compound	symmetry	method	result
cubic BaZrO3	Pm-3m	MACE-MPA-0 (a learned potential that was trained on PBE), at its own relaxed structure and not DFT's	conventional cell volume (5 atoms) 77.10 Å³; volume per atom 15.42 Å³
cubic CoGa4	Im-3m	DFT-LDA	conventional cell volume 160.2 Å³; number of atoms in the cell 10; volume per atom 16.02 Å³
tetragonal AuAlSiO4	I-4	HSEsol	unit cell volume (14 atoms) 186.9 Å³; volume per atom 13.35 Å³
triclinic C6H17PN2O5	P-1	HSE06+D3	unit cell volume 485.2 Å³; number of atoms in the cell 62
orthorhombic Sc4Ru3Pd	Cmmm	GGA-PBEsol	conventional cell volume (Z = 2) 258.3 Å³; volume per atom 16.14 Å³
YCdCu	I4mm	GGA-PBEsol	cell volume V 120.0 Å³; number of formula units Z 2
trigonal RbAu3Se2	P-3m1	r2SCAN+rVV10	unit-cell volume 167.2 Å³; number of atoms in the cell 6
tetragonal AsF5	I4	r2SCAN+rVV10	unit cell volume 153.4 Å³; number of atoms in the cell 12